DFT results

| compound | symmetry | case | method | WF [eV] |
|---|---|---|---|---|
| cubic Zn20Ru2Y(111) | Fd-3m | 3 Zn termination above RuZn3 | r²SCAN | 4.38 |